First-principles data

r²SCAN+U+rVV10, at 300 K with vibrations run on NaMn3Br8 (space group C2/m) finished: mean atomic volume at T = 300 K including lattice vibrations from r2SCAN with a Hubbard U correction = 27.71 Å³ per atom